crystal & space group & theory & remark & net moment [μB/formula unit] \\
\hline
Rb$_4$Ni$_6$AuSn$_2$ & R$\bar{3}$m & PBE & another spin order may be lower & 3.24 \\
Li$_6$Pr$_2$BC & C2/m & r2SCAN+rVV10 & 4f moments left out & 0.00 \\
RbAgF$_4$ & P4$_2$/m & PBE0 & - & 0.00 \\
Cu2InO4 & I41/a & BEEF-vdW & other calculations of this phase find no net moment & 0.64 \\
Li$_3$Cu$_2$Ag$_4$Al$_3$ & I4/mmm & r2SCAN & - & 0.00 \\
Fe$_5$Pd$_3$Pt$_2$ & R$\bar{3}$m & LAK & another spin order may be lower & 18.05 \\
Y$_4$Co$_3$In$_{16}$ & P4/mmm & r2SCAN & - & 0.00 \\
Ga(NH2)Te & Cmc21 & HSE06+D3 & - & 0.00 \\
Co8Fe5RuNi2 & Fmm2 & PBEsol & another spin order may be lower & 24.90 \\
tungsten hemiboride (W$_2$B) & I4/m & r2SCAN & - & 0.00 \\
rhombohedral LaFeO3 & R-3c & r2SCAN+U & - & 0.00 \\
GdPtSi & Pnma & PBE & - & 0.00 \\
Rb$_2$MoOCl$_5$ & I4mm & HSE06 & other calculations of this phase find no net moment & 1.00 \\
Ag$_{16}$Zn$_8$TiSi$_7$Se$_{32}$ & I$\bar{4}$ & HSE06 & - & 0.00 \\
ZrFeP & P$\bar{6}$2m & r2SCAN & - & 0.00 \\
Ti$_2$MnCo$_5$B$_2$ & P4/mbm & r2SCAN & - & 5.4 \\
Th$_2$Pt$_2$Sn & P4/mbm & r2SCAN & - & 0.00 \\
MgMnRu$_2$ & R$\bar{3}$m & MS-B86bl & - & 0.00 \\
NaLiCoSnO4 & P2/m & PBEsol & another spin order may be lower & 3.00 \\
Tc$_3$Fe$_9$Co & P1 & r2SCAN & - & 0.00 \\
(SeOF3)(PF6) & Pnma & r2SCAN+rVV10 & - & 0.00 \\
FeCoNi2 & R-3m & PBEsol & another spin order may be lower & 5.52 \\
Ti$_4$VN$_5$ & C2/m & PBEsol & - & 0.00 \\
Nb$_3$Re$_2$ & P4/mmm & r2SCAN & - & 0.00 \\